BiMg14Sb (No. 187) by r2SCAN -> real part of the relative permittivity at 633 nm -30, imaginary part of the dielectric constant at a wavelength of 633 nm 27
Mg2SbSe (R-3m) by r2SCAN -> real part of the relative permittivity at 633 nm -0.73, imaginary part of the dielectric constant at a wavelength of 633 nm 4.7
AsBiIn2 (No. 122) by r2SCAN+rVV10 -> real part of the relative permittivity at 633 nm 8.6, imaginary part of the dielectric constant at a wavelength of 633 nm 15
CuNSr2 (No. 63) by r2SCAN -> real part of the relative permittivity at 633 nm 1.8, imaginary part of the dielectric constant at a wavelength of 633 nm 12
L12 Ni3Pd (No. 221) by r2SCAN -> real part of the relative permittivity at 633 nm -18, imaginary part of the dielectric constant at a wavelength of 633 nm 22
Ir2MoZn2 (No. 65) by r2SCAN -> real part of the relative permittivity at 633 nm -4.4, imaginary part of the dielectric constant at a wavelength of 633 nm 31
Hf2InZn2 (No. 65) by r2SCAN -> real part of the relative permittivity at 633 nm 3.4, imaginary part of the dielectric constant at a wavelength of 633 nm 21
HfMo2Nb3 (No. 123) by r2SCAN -> real part of the relative permittivity at 633 nm -4.9, imaginary part of the dielectric constant at a wavelength of 633 nm 33
P6Rh7Sr2 (No. 113) by r2SCAN -> real part of the relative permittivity at 633 nm 5.2, imaginary part of the dielectric constant at a wavelength of 633 nm 21
Al5IrPa (No. 123) by r2SCAN -> real part of the relative permittivity at 633 nm -1.5, imaginary part of the dielectric constant at a wavelength of 633 nm 24
TiSi2-type titanium digermanide by r2SCAN -> real part of the relative permittivity at 633 nm 5.9, imaginary part of the dielectric constant at a wavelength of 633 nm 22
InLa2Mg (No. 47) by r2SCAN -> real part of the relative permittivity at 633 nm -5.2, imaginary part of the dielectric constant at a wavelength of 633 nm 24
La2Ni3Si2 (No. 12) by r2SCAN -> real part of the relative permittivity at 633 nm -1.6, imaginary part of the dielectric constant at a wavelength of 633 nm 20
Sc4In3Ge (Pmm2) by r2SCAN -> real part of the relative permittivity at 633 nm 5.3, imaginary part of the dielectric constant at a wavelength of 633 nm 14
Nb2RhV3 (No. 194) by r2SCAN -> real part of the relative permittivity at 633 nm 1.8, imaginary part of the dielectric constant at a wavelength of 633 nm 33
LaTiB4 (P6/mmm) by r2SCAN -> real part of the relative permittivity at 633 nm 2.3, imaginary part of the dielectric constant at a wavelength of 633 nm 19
CGe2Y4 (No. 64) by r2SCAN -> real part of the relative permittivity at 633 nm 7.7, imaginary part of the dielectric constant at a wavelength of 633 nm 14
Ca2Pd2Pt (Immm) by r2SCAN -> real part of the relative permittivity at 633 nm 1.2, imaginary part of the dielectric constant at a wavelength of 633 nm 11
BaLa2Mg9 (R-3m) by r2SCAN -> real part of the relative permittivity at 633 nm -12, imaginary part of the dielectric constant at a wavelength of 633 nm 17
AgF6Po (No. 225) by r2SCAN -> real part of the relative permittivity at 633 nm -0.25, imaginary part of the dielectric constant at a wavelength of 633 nm 0.19
CaPtGaAl2 (I4mm) by r2SCAN -> real part of the relative permittivity at 633 nm -10, imaginary part of the dielectric constant at a wavelength of 633 nm 22
BaCu3Si2 (No. 12) by r2SCAN -> real part of the relative permittivity at 633 nm -2.5, imaginary part of the dielectric constant at a wavelength of 633 nm 13
Al3Nb12Sn (No. 47) by r2SCAN -> real part of the relative permittivity at 633 nm -0.36, imaginary part of the dielectric constant at a wavelength of 633 nm 28
PdRh3Sc4 (No. 123) by r2SCAN -> real part of the relative permittivity at 633 nm -5.0, imaginary part of the dielectric constant at a wavelength of 633 nm 10